Simulation summary

Formula  Space group  Case  Functional  Remark  S (600 K, doping 1e+18 cm⁻³) [uV/K]  S (600 K, doping 1e+19 cm⁻³) [uV/K]  S (600 K, doping 1e+20 cm⁻³) [uV/K]  S (600 K, doping 1e+21 cm⁻³) [uV/K]
hexagonal Pt₂LuB  P6₂22, #180  n-type carriers  r2SCAN with spin–orbit coupling  The undoped crystal's own electrons and holes change the coefficient by 10 μV/K or more up to 10²⁰ per cm³ at 300 K, up to 10²¹ at 600 K and up to 10²¹ at 900 K, and the second set's often at heavier doping and lower temperature too. Those values, of which some even have their sign reversed, hang on the overlap, and on giving electrons and holes the same relaxation time. r2SCAN can close a real gap. HSE06 gives these bands no gap  5  4  0  -50